Calculated properties

| formula | symmetry | observed | method | bulk modulus B [GPa] |
|---|---|---|---|---|
| Nb2VGe2 | P4/mbm | - | r²SCAN | 173 |
| SrIr2GaSn | P4/nmm | - | r²SCAN | 119 |
| Ca3CdO4 | Pmmm | - | MACE-MPA-0 (machine-learned potential) | 107 |
| Hf3V2Ga6 | Pmmn | - | r²SCAN | 123 |
| Zr2TiNi3PdAs4 | Pm | - | r²SCAN | 142 |
| 3C-SiC | F-43m | bulk modulus 224 GPa (β (cubic)) | HSE06+D3 | 242 |
| La2TiRh4Sb3 | P-4m2 | - | r²SCAN | 124 |
| SrAl3 | P63/mmc | - | r²SCAN | 56 |
| HfIrSi | Pnma | - | r²SCAN | 228 |
| Mn4RuAl5 | Pmmm | - | r²SCAN | 108 |
| LaNiGa2 | Cmcm | - | r²SCAN | 91 |
| BaCu6P2 | P4/mmm | - | r²SCAN | 84 |
| Sr2Sn | Pnma | - | r²SCAN | 27 |
| ZrRh2IrB | P4/mmm | - | r²SCAN | 249 |
| La3RhAg | Cmcm | - | r²SCAN | 44 |
| LiAlGeSe4 | I-4 | - | r²SCAN+rVV10 | 32 |
| Y2Pd3Au2 | C2/m | - | r²SCAN | 116 |
| Sc4ZrSb5 | Immm | - | r²SCAN+rVV10 | 78 |
| LaRhZn11 | C2/m | - | r²SCAN | 96 |
| Zr6AlCrO2 | Amm2 | - | HSE | 150 |
| Zn2SiS2 | Imm2 | - | r²SCAN | 79 |
| Ta6O13 | C2/m | - | r²SCAN | 192 |
| Nb3Mn5Al2 | I4/m | - | r²SCAN | 107 |
| HfS2 | R-3m | HfS2 (P-3m1): bulk modulus 31.9 GPa | r²SCAN+rVV10 | 38 |
| SrPt2Al9 | P6/mmm | - | GGA-PBEsol | 87 |
| Ca3Ga3TaSi2O14 | P321 | - | DFT-LDA | 119 |
| NbV2O6 | P1 | - | r²SCAN | 153 |
| Sc3CoC4 | Immm | - | r²SCAN+rVV10 | 187 |
| La3RhGa3Ge2 | P-62m | - | r²SCAN | 73 |
| CdSb2 | I4122 | - | MACE-MPA-0 (machine-learned potential) | 28 |
| VFeAs2 | Pmn21 | - | r²SCAN | 124 |
| double perovskite Ba2CoReO6 | - | - | r²SCAN+U | 141 |